Simulation summary

DFT-PBEsol run on LaZr2Ni in P4/mmm finished: unit-cell volume (Z = 1) = 83.85 Å³, volume per atom = 20.96 Å³
DFT (LDA) run on Al3GaPAsSb2 in #38 finished: conventional cell volume (16 atoms) = 394.8 Å³
DFT-r2SCAN run on Ni4BP in #15 finished: volume of the unit cell = 235.7 Å³, number of formula units Z = 4, volume per atom = 9.820 Å³
DFT-r2SCAN run on paramontroseite VO2 in #62 finished: conventional cell volume = 126.6 Å³, number of formula units Z = 4
DFT-PBE run on SnSiO4 in #44 finished: volume of the unit cell = 515.2 Å³, number of formula units Z = 4
r2SCAN+U run on MgZn2Mn3O8 in P1 finished: unit cell volume = 145.6 Å³, number of formula units Z = 1
DFT-PBE run on HfNb2TiO8 in #35 finished: cell volume = 286.8 Å³, number of atoms in the cell = 24
SevenNet-0 (machine-learned potential) run on NaSc2AuO4 in #12 finished: unit cell volume = 229.7 Å³, number of atoms in the cell = 16
DFT-r2SCAN run on Si4O7S2 in C2/c finished: unit cell volume (52 atoms) = 852.3 Å³
DFT-PBEsol run on B1 LaTe finished: cell volume (8 atoms) = 260.9 Å³, volume per atom = 32.61 Å³
PET-OMat-S (machine-learned potential) run on LiCu3 in R-3m finished: unit cell volume (hexagonal axes) = 142.5 Å³, number of formula units Z = 3
SevenNet-0 (machine-learned potential) run on YMnFeGe2 in F222 finished: unit cell volume = 334.2 Å³, number of atoms in the cell = 20, volume per atom = 16.71 Å³
DFT-r2SCAN run on PaMnAl in #74 finished: unit cell volume (Z = 4) = 217.2 Å³, volume per atom = 18.10 Å³
DFT-HSE06 run on BaPb3 in #221 finished: unit cell volume (4 atoms) = 132.4 Å³
r2SCAN+rVV10 run on YC6Te in #156 finished: conventional cell volume = 118.2 Å³, number of formula units Z = 1, volume per atom = 14.78 Å³
DFT (LDA) run on Y3Sb2P in #71 finished: volume of the conventional unit cell = 307.6 Å³, number of formula units Z = 2, volume per atom = 25.63 Å³
r2SCAN+rVV10 run on Ge4Zn2O4Br3Cl in P1 finished: unit cell volume = 257.7 Å³, number of formula units Z = 1
DFT-PBEsol run on InAl4PSb4 in #82 finished: volume of the conventional unit cell = 558.3 Å³, number of formula units Z = 2
PET-OMAD-S (machine-learned potential) run on InGa5Sb2As4 in #6 finished: volume of the unit cell (12 atoms) = 305.6 Å³
DFT-r2SCAN run on Hf2ZrC3 in #164 finished: volume of the unit cell = 76.08 Å³, number of formula units Z = 1
DFT-r2SCAN run on tetragonal PtS finished: conventional cell volume (4 atoms) = 74.67 Å³
EAM (force field) run on ZrNiAuAl in #164 finished: unit-cell volume = 142.4 Å³, number of atoms in the cell = 8
DFT-r2SCAN run on Pd3Nb2Se8 in #55 finished: conventional cell volume (26 atoms) = 610.4 Å³
DFT-r2SCAN run on TiNb2 in #63 finished: volume of the conventional unit cell (12 atoms) = 212.9 Å³, volume per atom = 17.74 Å³
r2SCAN+rVV10 run on K3In5Se8 in #89 finished: cell volume V (Z = 1) = 443.2 Å³
r2SCAN+SOC run on La2PdCuZn4 in #38 finished: unit cell volume (16 atoms) = 311.5 Å³
HSEsol run on CuMg7Hg23BS32 in #8 finished: unit cell volume (128 atoms) = 3020 Å³, volume per atom = 23.59 Å³
DFT-r2SCAN run on NiIr2S4 in Fd-3m finished: unit cell volume = 934.6 Å³, number of atoms in the cell = 56
DFT-PBE run on CaNi4Si in #191 finished: volume of the conventional unit cell (12 atoms) = 166.9 Å³
DFT-PBEsol run on MoIr in P-6m2 finished: unit cell volume (Z = 1) = 29.12 Å³
MACE-MPA-0 (machine-learned potential) run on Mg2CdO3 in #71 finished: unit-cell volume (Z = 2) = 133.0 Å³, volume per atom = 11.09 Å³
DFT-r2SCAN run on Mg3Pt in #185 finished: conventional cell volume (Z = 6) = 451.0 Å³